Formula  Space group  Functional  Remark  Magnetization M [Bohr magnetons per atom]
monoclinic RbMn2CrO6  C2/m, monoclinic  r2SCAN  the magnetic order is undecided  0.30
monoclinic PuO2(OH)2  Pc, monoclinic  r²SCAN+rVV10  -  0.29
tetragonal Cs2PdF4  I4/mmm, tetragonal  r²SCAN+rVV10  -  0.00
monoclinic Sr2Bi3F13  Cm, monoclinic  PBE  -  0.00
rhombohedral GeVO3  R3c, rhombohedral  r²SCAN+U  the magnetic order is undecided  0.59
Ni2ZrTe2  I-42d  r2SCAN  -  0.00
monoclinic ErCCl  C2/m, monoclinic  r2SCAN  4f moments left out  0.00
tetragonal Tl2I3Br  P4/mmm, tetragonal  r²SCAN+rVV10  -  0.00
BiHfSbO6  P312  r2SCAN  -  0.00
cubic double perovskite Ba2MgWO6  -  PBE  -  0.00
knebelite (MnFeSiO4)  -  r²SCAN+U  -  0.00
hexagonal Ba3Ca3TlBi2  P-62m, hexagonal  r²SCAN+rVV10  -  0.11
tetragonal La2MgP2  I4/mmm, tetragonal  r2SCAN  -  0.00
orthorhombic CaCoRu2B2  Cmmm, orthorhombic  PBE  -  0.00
NaLiZn2N2  R-3m  r2SCAN  -  0.00
trigonal Na2Si(O2)3  P321, trigonal  r2SCAN  -  0.00